Computed values

Calculations on Cd4Se3S (P-43m) with Stillinger-Weber (force field) yield a cell volume (8 atoms) of 215.6 Å³. With r²SCAN+rVV10, we obtain for NpZnCsSe3 (Cmcm) a unit cell volume (24 atoms) of 744.0 Å³. With r²SCAN+rVV10, we obtain for RbScSe2 (C2/c) a unit cell volume of 2118 Å³ and a number of formula units Z of 16. Calculations on Pb2SrBa3S8 (C2) with HISS yield a unit-cell volume (28 atoms) of 840.0 Å³.